DFT results

BaCeN2 in P6_3/mmc, no. 194 by r²SCAN → constant-volume heat capacity at 50 K 25.6 J/(mol K), constant-volume heat capacity at 100 K 55.6 J/(mol K), constant-volume heat capacity at 200 K 81.6 J/(mol K), constant-volume heat capacity at 298 K 90.4 J/(mol K), constant-volume heat capacity at 600 K 97.2 J/(mol K), constant-volume heat capacity at 1000 K 98.8 J/(mol K)
Co3Ag4Cu5 in P3m1 by PBEsol+DMFT → electronic specific heat coefficient 82.55 mJ/(mol K²)
AgCl8Cu2Ir in P-1, no. 2 by r²SCAN → E_above_hull 50 meV atom⁻¹, E_coh 3.02 eV per atom, DOS(E_F) 0.44 per eV per atom, Sommerfeld parameter γ from the bare DOS at E_F 12.4 mJ/(mol K²), ρ_calc 4.31 g/cm3, ΔE_f with SOC -0.682 eV per atom
Ta2PtSe4S2 in C2/m by r2SCAN+rVV10 → E_above_hull 13 meV atom⁻¹, E_coh 5.27 eV per atom, DOS(E_F) 0.13 per eV per atom, Sommerfeld parameter γ from the bare DOS at E_F 2.70 mJ/(mol K²), ρ_calc 8.15 g/cm3, ΔE_f with SOC -0.846 eV per atom
Ca2PdSn6 in Amm2 by r²SCAN → E_above_hull 50 meV atom⁻¹, E_coh 3.53 eV per atom, DOS(E_F) 0.38 per eV per atom, Sommerfeld parameter γ from the bare DOS at E_F 8.10 mJ/(mol K²), ρ_calc 6.14 g/cm3, ΔE_f with SOC -0.438 eV per atom
Ba3FeN5W in C2/m, no. 12 by PET-OMat, harmonic, at constant volume, on a structure that the potential relaxed and DFT didn't → harmonic heat capacity at 298 K by a learned potential 207 J/(mol K)
MoV10 (100) surface in C2/m, no. 12, 10.6 Å thin film by PBEsol+DMFT → electronic specific heat coefficient 54.33 mJ/(mol K²)
Ge2Hf5Sb2 in Cmce, no. 64 by r²SCAN → E_above_hull 11 meV atom⁻¹, E_coh 5.65 eV per atom, DOS(E_F) 0.37 per eV per atom, Sommerfeld parameter γ from the bare DOS at E_F 7.92 mJ/(mol K²), ρ_calc 11.46 g/cm3, ΔE_f with SOC -0.692 eV per atom